First-principles data

r2SCAN+rVV10 shifted to the HSE06 gap gives Ba2ScGaSe5 [Cmc21] a refractive index at 589 nm (along a) of 2.83, a refractive index at 589 nm (along b) of 2.70 and a refractive index at 589 nm (along c) of 2.73. r2SCAN+rVV10 shifted to the HSE06 gap predicts that C16H13Cl2FN2OS [P-1] has a refractive index at 589 nm (at 19° from a) of 1.67, a refractive index at 589 nm (at 36° from b) of 1.86 and a refractive index at 589 nm (at 36° from c) of 2.22. r2SCAN shifted to the HSE06 gap gives orthorhombic CaYAuS3 [Cmcm] a refractive index at 589 nm (along a) of 2.80, a refractive index at 589 nm (along b) of 2.80 and a refractive index at 589 nm (along c) of 2.82. r2SCAN+rVV10 shifted to the HSE06 gap gives triclinic Mn3GeS7 [P1] a refractive index at 589 nm (at 41° from c) of 3.15, a refractive index at 589 nm (at 27° from a) of 3.65 and a refractive index at 589 nm (at 27° from b) of 4.30. TPSS gives orthorhombic LaGaTe2 [Pmn21] (remark: doubtful) a refractive index at 589 nm of 5.135. r2SCAN shifted to the HSE06 gap + SOC gives CsRbCa2Bi2 [P4mm] a refractive index at 589 nm (across c) of 3.43 and a refractive index at 589 nm (along c) of 3.36. r2SCAN+U shifted to the HSE06 gap predicts that Lu2MnTiO6 [P21/c] has a refractive index at 589 nm (nearly perpendicular to the ab plane) of 2.20, a refractive index at 589 nm (at 10° from a) of 2.26 and a refractive index at 589 nm (along b) of 2.30. r2SCAN shifted to the HSE06 gap gives trigonal TlMnPaO6 [P312] a refractive index at 589 nm (across c) of 2.51 and a refractive index at 589 nm (along c) of 2.47. r2SCAN+rVV10 shifted to the HSE06 gap gives monoclinic Ba6OSe3S2 [C2/m] a refractive index at 589 nm (along b) of 2.26, a refractive index at 589 nm (nearly perpendicular to the bc plane) of 2.27 and a refractive index at 589 nm (at 8° from c) of 2.28. r2SCAN shifted to the HSE06 gap + SOC gives monoclinic PbCd2Br6 [C2/m] a refractive index at 589 nm (at 32° from a) of 2.13, a refractive index at 589 nm (along b) of 2.18 and a refractive index at 589 nm (at 42° from c) of 2.23. r2SCAN+rVV10 shifted to the HSE06 gap gives monoclinic Na3NbBr7 [Cm] a refractive index at 589 nm (at 32° from a) of 1.83, a refractive index at 589 nm (along b) of 1.89 and a refractive index at 589 nm (at 37° from c) of 1.91. r2SCAN shifted to the HSE06 gap predicts that monoclinic Sc(SO4)(OH) [C2/c] has a refractive index at 589 nm (at 29° from a) of 1.64, a refractive index at 589 nm (along b) of 1.68 and a refractive index at 589 nm (at 59° from c) of 1.69. r2SCAN+rVV10 shifted to the HSE06 gap gives monoclinic AgBiCl4 [C2/c] a refractive index at 589 nm (at 48° from c) of 2.07, a refractive index at 589 nm (at 14° from a) of 2.11 and a refractive index at 589 nm (along b) of 2.16. r2SCAN+rVV10 shifted to the HSE06 gap predicts that trigonal MgHgTe2 [P3m1] has a refractive index at 589 nm (across c) of 3.04 and a refractive index at 589 nm (along c) of 3.00. r2SCAN+rVV10 shifted to the HSE06 gap predicts that rhombohedral Rb3PaU3Te8 [R-3m] has a refractive index at 589 nm (across c) of 2.14 and a refractive index at 589 nm (along c) of 2.42. r2SCAN+rVV10 shifted to the HSE06 gap predicts that monoclinic CsRb3Cu2P2 [Pm] has a refractive index at 589 nm (at 33° from a) of 2.47, a refractive index at 589 nm (at 52° from c) of 2.91 and a refractive index at 589 nm (along b) of 3.15. r2SCAN shifted to the HSE06 gap predicts that HgGa2SeS3 [P1] has a refractive index at 589 nm (at 54° from c) of 2.66, a refractive index at 589 nm (at 36° from c) of 2.70 and a refractive index at 589 nm (at 42° from b) of 2.75. r2SCAN shifted to the HSE06 gap + SOC gives tetragonal BaCa2BiAs [P4mm] a refractive index at 589 nm (across c) of 3.54 and a refractive index at 589 nm (along c) of 3.97. r2SCAN+rVV10 shifted to the HSE06 gap gives CH7F5N4Zr [Pnma] a refractive index at 589 nm (along a) of 1.58, a refractive index at 589 nm (along b) of 1.49 and a refractive index at 589 nm (along c) of 1.58. r2SCAN+rVV10 shifted to the HSE06 gap gives triclinic C38H22Br2N2O6Zn [P-1] a refractive index at 589 nm (at 28° from a) of 1.69, a refractive index at 589 nm (at 26° from c) of 2.19 and a refractive index at 589 nm (at 24° from b) of 2.70. r2SCAN shifted to the HSE06 gap predicts that Na2PmHoS4 [P2/m] has a refractive index at 589 nm (perpendicular to the ab plane) of 2.24, a refractive index at 589 nm (along b) of 2.39 and a refractive index at 589 nm (along a) of 2.39. r2SCAN shifted to the HSE06 gap predicts that monoclinic Ca2Ti2SnO8 [C2/m] has a refractive index at 589 nm (at 4° from a) of 1.93, a refractive index at 589 nm (nearly perpendicular to the ab plane) of 2.05 and a refractive index at 589 nm (along b) of 2.07. r2SCAN+U+rVV10 shifted to the HSE06 gap predicts that trigonal RbNiRuCl6 [P312] has a refractive index at 589 nm (across c) of 1.98 and a refractive index at 589 nm (along c) of 1.85. r2SCAN+U shifted to the HSE06 gap gives Ti9O17 [P-1] a refractive index at 589 nm (at 56° from a) of 1.76, a refractive index at 589 nm (at 35° from c) of 2.28 and a refractive index at 589 nm (at 22° from b) of 2.35. r2SCAN shifted to the HSE06 gap predicts that tetragonal Ba3SiO5 [I4/mcm] has a refractive index at 589 nm (across c) of 1.87 and a refractive index at 589 nm (along c) of 1.86. r2SCAN shifted to the HSE06 gap gives monoclinic MgMo2O7 [P21] a refractive index at 589 nm (at 45° from c) of 1.91, a refractive index at 589 nm (at 32° from a) of 1.95 and a refractive index at 589 nm (along b) of 1.96. r2SCAN shifted to the HSE06 gap predicts that triclinic LiAg4F7 [P1] has a refractive index at 589 nm (at 49° from b) of 1.49, a refractive index at 589 nm (at 37° from c) of 3.19 and a refractive index at 589 nm (at 41° from b) of 5.01. r2SCAN shifted to the HSE06 gap predicts that triclinic Rb2U3O8(TeO3)2 [P-1] has a refractive index at 589 nm (at 9° from c) of 1.85, a refractive index at 589 nm (at 47° from b) of 1.92 and a refractive index at 589 nm (at 35° from a) of 1.96. r2SCAN+rVV10 shifted to the HSE06 gap gives orthorhombic Rb2SrCuCl5 [Cmc21] a refractive index at 589 nm (along a) of 1.70, a refractive index at 589 nm (along b) of 1.67 and a refractive index at 589 nm (along c) of 1.67. r2SCAN shifted to the HSE06 gap predicts that orthorhombic LiDyO2 [Pnma] has a refractive index at 589 nm (along a) of 1.86, a refractive index at 589 nm (along b) of 1.90 and a refractive index at 589 nm (along c) of 1.83. r2SCAN+rVV10 shifted to the HSE06 gap predicts that K2BeGeSe4 [I-4] has a refractive index at 589 nm (across c) of 2.57 and a refractive index at 589 nm (along c) of 2.39. r2SCAN+U+rVV10 shifted to the HSE06 gap gives monoclinic Mg2FeI6 [C2/m] a refractive index at 589 nm (at 4° from c) of 2.13, a refractive index at 589 nm (nearly perpendicular to the bc plane) of 2.18 and a refractive index at 589 nm (along b) of 2.20.